* InAl7N8 (Cm): PBEsol volume of the unit cell 353.1 Å³, number of formula units Z 2